First-principles data

crystal & symmetry & method & energy width ΔE of the transparent range above the lowest plasmon resonance [eV] & CIE 1976 a,b chroma & color coordinate L* & a* value & b* & smallest principal plasma frequency ħω_p [eV] \\
\hline
NaBiMo2O6 & Fm-3m, No. 225 & r2SCAN & 0.72 & 22 & 88 & -5 & 21 & 3.55 \\